LiCa2CoN2 (space group Pmmm, orthorhombic) by DFT-r2SCAN -> magnetic moment per formula unit 0.00 μB
MgNi2Bi (space group P3) by r2SCAN+rVV10 (remark: the magnetic order is undecided) -> net moment 0.78 μB/formula unit
B2 CoFe (space group Pm-3m) by DFT-PBE -> magnetic moment 4.44 μB per formula unit
TiRuFe2 (space group P4/mmm) by DFT-PBEsol (remark: not the ground state) -> net moment 3.80 μB/formula unit